Computed values

crystal, symmetry, case, functional, remark, net spin moment [μ_B/atom]
FeZnPb2O6, #146, [0001] axis strained uniaxially by +1.5%, DFT (PBEsol), -, 0.41
ZrZnGa2, #131, -, DFT (r2SCAN), -, 0.00
Mo3Ga2, #127, -, DFT (r2SCAN), -, 0.00
NaTl3Np2S6, #12, -, r2SCAN+rVV10, -, 0.00
BaNbO2N, #123, -, r2SCAN+rVV10, -, 0.00
MnInHfS3, Cmcm, -, DFT (r2SCAN), -, 0.00
CeIrPtSi2, #129, -, DFT (r2SCAN), -, 0.00
C14H14Br2NbO4, #15, -, r2SCAN+rVV10, -, 0.00
Ba2TiSiP4, C2/c, -, DFT (r2SCAN), -, 0.00
4H-BaSrMn2O6, -, -, r2SCAN+U, -, 0.00
AgMnF6, #2, -, r2SCAN+U, -, 0.25
KBiTiO4, #14, -, r2SCAN+rVV10, -, 0.00
Ba6HgTe3I2, #12, -, r2SCAN+rVV10, -, 0.00
Ba2LaRuO6, #148, "ε = +3% along [0001], all other strain components zero", DFT (r2SCAN), -, 0.30
Sr3(BO3)2, #167, -, r2SCAN+rVV10, -, 0.00
HfCr3Pt12, #123, -, DFT (r2SCAN), -, 0.57
PtCoNi2Al4, #38, -, OFR2, -, 0.08
CrGe, #198, "(001) in-plane biaxial strain of +1.5%, no out-of-plane cell relaxation", DFT (r2SCAN), -, 1.00
UCo5, #166, -, DFT (r2SCAN), -, 0.82
HfIrCoIn, #44, -, vdW-DF2, -, 0.25
In7V4Se14, #143, -, DFT (r2SCAN), the magnetic order is undecided, 0.21
Er-211 (BaEr2CuO5), -, -, r2SCAN+rVV10, in its own antiferromagnetic order; 4f moments left out, 0.00
Co4Zn5, #139, -, DFT (r2SCAN), -, 0.00
Ta4As3, #12, -, r2SCAN+rVV10, -, 0.00